DFT results

| Formula | Space group | Theory | Result |
|---|---|---|---|
| hexagonal K3Bi | P6_3/mmc | DFT (LDA) | volume of the conventional unit cell (8 atoms) 328.3 Å³; volume per atom 41.03 Å³ |
| CdHgS2 | P3m1 | DFT-PBEsol | volume of the conventional unit cell 100.8 Å³; number of formula units Z 1 |
| Al3 Ga2 In1 P6 | P31m | PBE+D3 | volume of the conventional unit cell (12 atoms) 255.6 Å³ |
| Bi1 Sb1 Te3 | P2/m | DFT (LDA) | volume of the conventional unit cell (Z = 2) 328.2 Å³ |
| ordered PbSnSeS0.5Te0.5 | Pmmm | mBEEF | volume of the conventional unit cell (8 atoms) 230.9 Å³; volume per atom 28.86 Å³ |
| B4 C7 La7 Ni2 | I4/mmm | DFT-r2SCAN | volume of the conventional unit cell (Z = 2) 656.0 Å³ |
| LiZnMn2S4 | I-4 | DFT-r2SCAN | volume of the conventional unit cell 326.6 Å³; number of formula units Z 2 |
| NaBiSSe | I41md | DFT-PBE | volume of the conventional unit cell (Z = 4) 408.6 Å³; volume per atom 25.53 Å³ |
| Ba5 Zn6 | P-6m2 | SCAN+rVV10 | volume of the conventional unit cell 329.4 Å³; number of atoms in the cell 11 |
| I1 O3 Rb1 | R3m | DFT-HSE06 | volume of the conventional unit cell (hexagonal axes, 15 atoms) 289.5 Å³ |
| As4 Os1 | P2_1/c | r²SCAN+rVV10 | volume of the conventional unit cell 187.2 Å³; number of atoms in the cell 10; volume per atom 18.72 Å³ |
| Al1 Ir3 Pd3 Pt1 | C2/c | PET-OMat-S (machine-learned potential) | volume of the conventional unit cell (Z = 4) 472.1 Å³ |